DFT results

When a v(Te) center in Cd5TeS4 [I-4m2, no. 119] is calculated with HSE06 hybrid DFT, the ε(0/2+) − E_v is 0.79 eV and the E_c − ε(0/2+) is 0.59 eV. We ran HSE06 hybrid DFT on a F(Se) center in MgZn2Se3 [Cc, no. 9] (4a site at (0.37, 0.41, 0.12)) and found that its ε(1-/1+) − E_v is 2.29 eV and its E_c − ε(1-/1+) is 0.49 eV. We ran HSE06 hybrid DFT on a Ce(Lu) center in pyrochlore Lu2Sn2O7 and found that its ε(0/1+) − E_v is 2.33 eV and its E_c − ε(0/1+) is 2.09 eV. When a N(S) center in SiSeS [P2_1/c, no. 14] is calculated with r²SCAN+rVV10 with HSE06 band edges, the ε(1-/0) − E_v is 1.04 eV and the E_c − ε(1-/0) is 2.66 eV. We ran HSE06 hybrid DFT on v(W)–Ta(W) in 2H-WSe2 (remark: at or just beyond a band edge in HSE06) and found that its ε(0/1+) − E_v is -0.04 eV and its E_c − ε(0/1+) is 1.48 eV. When a Ge(As) center in Ba3As14 [P2_1/c, no. 14] (4e (0.29, 0.5, 0.19)) is calculated with DD-RSH-CAM, the ε(1-/1+) − E_v is 0.53 eV and the E_c − ε(1-/1+) is 1.29 eV. When Mg on Zr's site next to Y on Zr's site in monoclinic ZrO2 [P21/c] is calculated with PBE0, the ε(1-/0) − E_v is 1.48 eV and the ε(3-/1-) − E_v is 1.97 eV. When a Cl(O) center in TiSi2O6 [C2/c, no. 15] (8f site at (0.14, 0.24, 0.22)) is calculated with HSE06 hybrid DFT (remark: further charges may be stable), the ε(0/1+) − E_v is 3.72 eV and the E_c − ε(0/1+) is 1.49 eV. We ran r²SCAN with HSE06 band edges on a N(O) center in InSbO4 [P2_1/c, no. 14] (4e (0.36, 0.71, 0.67)) (remark: further charges may be stable) and found that its ε(1-/0) − E_v is 2.31 eV and its E_c − ε(1-/0) is 0.42 eV. When a vanadium dopant on a Mg site in MgScGaO4 [Imma, no. 74] is calculated with HSE06 hybrid DFT, the ε(2+/3+) − E_v is 0.29 eV, the E_c − ε(2+/3+) is 4.49 eV, the ε(1+/2+) − E_v is 1.77 eV, the E_c − ε(1+/2+) is 3.01 eV, the ε(0/1+) − E_v is 3.64 eV and the E_c − ε(0/1+) is 1.14 eV. We ran DD-RSH-CAM on P on S's site in SrS3 [Aea2] (site 4a at 0 0 0.46) and found that its ε(0/1+) − E_v is 0.18 eV, its E_c − ε(0/1+) is 2.49 eV, its ε(1-/0) − E_v is 1.44 eV and its E_c − ε(1-/0) is 1.23 eV. We ran r2SCAN meta-GGA on S on O's site in amorphous InGaZnO4 (mean over sites) (remark: the same calculation in HSE06 failed its lab check; a learned potential made the glass; only 1 of 6 sites gave a value) and found that its ε(1-/0) − E_v is 2.65 eV. When Ni on Bi's site in Bi2O2(SO4) [C2/c] is calculated with r²SCAN with HSE06 band edges (remark: further charges may be stable), the ε(2-/1-) − E_v is 3.31 eV, the E_c − ε(2-/1-) is 0.72 eV, the ε(3-/2-) − E_v is 3.58 eV and the E_c − ε(3-/2-) is 0.45 eV. We ran HSE06 hybrid DFT on an Er(Ca) center in CaAcAgTe3 [P2_1/m, no. 11] (remark: 4f levels left out) and found that its ε(0/1+) − E_v is 1.45 eV and its E_c − ε(0/1+) is 0.03 eV. We ran HSE06 hybrid DFT on a v(O) center in Bi2WO6 [Aea2, no. 41] (Wyck. 8b, frac. coords. 0.23 0.25 0.71) (remark: further charges may be stable; By its imaginary polar vibration the perfect crystal would distort at 0 K, and these numbers are for the undistorted form) and found that its ε(0/2+) − E_v is 2.71 eV and its E_c − ε(0/2+) is 0.59 eV. When N(O)–C(O) in β-Ga2O3 is calculated with r2SCAN meta-GGA (remark: C_O–N_O(+4) may not be converged; the host may rearrange around C_O–N_O(+4)), the ε(3+/4+) − E_v is -0.40 eV. When an O(i) center in Si5O(PO4)6 [R-3, no. 148] is calculated with HSE06 hybrid DFT (remark: further charges may be stable), the ε(1-/0) − E_v is 2.96 eV, the E_c − ε(1-/0) is 4.89 eV, the ε(2-/1-) − E_v is 4.19 eV and the E_c − ε(2-/1-) is 3.65 eV. When As vacancy in Al2AsP [P-4m2] is calculated with r²SCAN with HSE06 band edges (remark: further charges may be stable), the ε(1+/3+) − E_v is 0.25 eV, the E_c − ε(1+/3+) is 1.67 eV, the ε(0/1+) − E_v is 1.31 eV, the E_c − ε(0/1+) is 0.61 eV, the ε(1-/0) − E_v is 1.42 eV and the E_c − ε(1-/0) is 0.50 eV. We ran HSE06 hybrid DFT on La on Al's site next to Zr on Al's site in alpha-Al2O3 [R-3c] and found that its ε(1-/0) − E_v is 7.00 eV and its E_c − ε(1-/0) is 1.10 eV. When Si(Hf)–La(Hf) in polar orthorhombic HfO2 [Pca2_1, no. 29] is calculated with r2SCAN meta-GGA (remark: the host may rearrange around La_Hf–Si_Hf(+1); the host may rearrange around La_Hf–Si_Hf(+2)), the ε(1+/2+) − E_v is -0.21 eV. When a Cd(In) center in CdInSbTe [R3m, no. 160] is calculated with HSE06 hybrid DFT, the ε(1-/0) − E_v is 0.03 eV and the E_c − ε(1-/0) is 0.78 eV. We ran PBE0 on Sn(In)–C(O) in bixbyite In2O3 (remark: C_O–Sn_In(+5) may not be converged) and found that its ε(2+/5+) − E_v is 2.56 eV. When a Sn(Mg) center in Mg6SnO8 [Fm-3m, no. 225] is calculated with HSE06 hybrid DFT (remark: further charges may be stable; The perfect crystal gains by a distortion that a defect or a carrier set off in another calculation, so it is probably unstable at 0 K, and these numbers are for the undistorted form), the ε(0/2+) − E_v is 3.95 eV and the E_c − ε(0/2+) is 1.62 eV. We ran r²SCAN with HSE06 band edges on a Zn(S) center in Y2ZnS4 [Pnma, no. 62] (Wyckoff 8d, x = 0.17, y = 0.52, z = 0.25) (remark: further charges may be stable) and found that its ε(2+/4+) − E_v is 1.22 eV, its E_c − ε(2+/4+) is 2.17 eV, its ε(0/2+) − E_v is 2.45 eV, its E_c − ε(0/2+) is 0.93 eV, its ε(1-/0) − E_v is 3.08 eV and its E_c − ε(1-/0) is 0.31 eV.